Compound & Space group & Case & Functional & Remark & Surface energy γ [J m⁻²] \\
\hline
K$_2$CuCl$_5$(312) surface & No. 107 & - & r2SCAN+rVV10 & may be polar & 0.3 \\
double perovskite Sr$_2$CaWO$_6$(100) surface & No. 14 & - & r2SCAN+rVV10 & - & 1.4 \\
HfZrCo2Sb2 & P-4m2 & (001) surface, no spin & DFT (r2SCAN) & may be polar & 2.1 \\
SrGeF6 & Fm-3m & (110) surface, 8.9 Å film & WC & doubtful: it includes the strain energy of another functional's geometry & 0.6 \\
BaPr$_2$ZnO$_5$(112) surface & No. 140 & top layer a half-occupied layer of Zn$_2$O$_2$, then O & DFT (r2SCAN) & - & 1.1 \\
CaLaMgTaO$_6$(110) surface & No. 4 & - & DFT (r2SCAN) & - & 1.4 \\
NaPd$_3$Ge$_2$(10$\bar{1}$0) surface & No. 191 & - & DFT (r2SCAN) & - & 1.0 \\
Sc$_2$CO(001) surface & No. 141 & - & DFT (r2SCAN) & - & 1.3 \\
Ni$_2$PdIrO$_8$(130) surface & No. 35 & - & DFT (r2SCAN) & - & 1.2 \\
ZnAlSbTe(11$\bar{2}$0) surface & No. 160 & - & DFT (r2SCAN) & - & 0.5 \\
SrMg$_2$N$_2$(01$\bar{1}$1) surface & No. 164 & - & DFT (r2SCAN) & - & 0.8 \\
InSi$_2$P(100) surface & No. 31 & - & r2SCAN+rVV10 & - & 1.0 \\